| Compound | Symmetry | System | Functional | Remark | Result |
|---|---|---|---|---|---|
| CdGeN2 | I-42d | Ge vacancy | r2SCAN with HSE06 band edges | - | unpaired electron count at charge +4 0.00; unpaired electron count at charge +2 0.00; unpaired electron count at charge +1 1; unpaired electron count at charge 0 0.00 |
| B-ditantalum pentoxide | - | Pd incorporated on the Ta sublattice | r2SCAN with HSE06 band edges | - | unpaired electron count at charge -4 1 |
| monoclinic Na3Cd2AsO6 | C2/m, No. 12 | Na vacancy defect, 4g (0, 0.34, 0) | r2SCAN with HSE06 band edges | further charges may be stable | unpaired electron count at charge 0 1; unpaired electron count at charge -1 0.00 |
| monoclinic Na2BeB2O5 | C2/c, No. 15 | B vacancy defect | r2SCAN with HSE06 band edges | - | unpaired electron count at charge +2 1; unpaired electron count at charge +1 0.00; unpaired electron count at charge 0 1; unpaired electron count at charge -1 0.00; unpaired electron count at charge -2 1; unpaired electron count at charge -3 0.00 |
| half-Heusler DyNiBi | - | O incorporated on the Bi sublattice | r2SCAN with HSE06 band edges | - | unpaired electron count at charge 0 1; unpaired electron count at charge -1 0.00 |
| zeta-diniobium pentoxide | - | Cr incorporated on the Nb sublattice | r2SCAN with HSE06 band edges | - | unpaired electron count at charge +1 0.00; unpaired electron count at charge 0 1; unpaired electron count at charge -1 2; unpaired electron count at charge -2 3 |
| alpha-Y2TiO5 | - | Cl incorporated on the O sublattice, on the 4c site with fractional coordinates (0.49, 0.25, 0.11) | r2SCAN with HSE06 band edges | further charges may be stable | unpaired electron count at charge +1 0.00; unpaired electron count at charge 0 1 |
| monoclinic CuNbO3 | C2/m, No. 12 | Ni incorporated on the Nb sublattice, 4h site at (0, 0.2, 0.5) | r2SCAN with HSE06 band edges | - | unpaired electron count at charge -2 1; unpaired electron count at charge -3 2 |
| tetragonal Be2GeSiP4 | I-4, No. 82 | Sb incorporated on the Ge sublattice | r2SCAN with HSE06 band edges | - | unpaired electron count at charge +1 0.00; unpaired electron count at charge 0 1 |
| monoclinic Sr2Hf3O8 | C2/m, No. 12 | Hf-on-Sr antisite defect | r2SCAN with HSE06 band edges | further charges may be stable | unpaired electron count at charge +2 0.00; unpaired electron count at charge +1 1; unpaired electron count at charge -1 1; unpaired electron count at charge -2 0.00; unpaired electron count at charge -3 1 |
| tetragonal La2MoO6 | I4_1/acd, No. 142 | interstitial Mo | r2SCAN with HSE06 band edges | - | unpaired electron count at charge +6 0.00; unpaired electron count at charge +4 2; unpaired electron count at charge +3 1; unpaired electron count at charge +2 0.00; unpaired electron count at charge +1 1; unpaired electron count at charge 0 0.00 |
| ScGa3N4 | Cm | Mg on Sc's site | r2SCAN with HSE06 band edges | further charges may be stable | unpaired electron count at charge 0 1; unpaired electron count at charge -1 0.00 |
| Pb3ZrTi2O9 | Pmm2 | Al on Ti's site | r2SCAN with HSE06 band edges | further charges may be stable | unpaired electron count at charge 0 1; unpaired electron count at charge -1 0.00 |
| Ba(NO3)Cl | Pnma | La on Ba's site | r2SCAN with HSE06 band edges | - | unpaired electron count at charge +1 0.00; unpaired electron count at charge 0 1; unpaired electron count at charge -1 0.00 |
| tetragonal strontium disulfide (SrS2) | I4/mcm, No. 140 | As incorporated on the S sublattice | r2SCAN with HSE06 band edges | - | unpaired electron count at charge 0 1; unpaired electron count at charge -1 0.00 |
| orthorhombic K3Na2SnP3 | Cmce, No. 64 | Na-on-Sn antisite defect | r2SCAN+rVV10 with HSE06 band edges | further charges may be stable | unpaired electron count at charge +2 1; unpaired electron count at charge +1 0.00; unpaired electron count at charge -1 2; unpaired electron count at charge -2 1; unpaired electron count at charge -3 0.00 |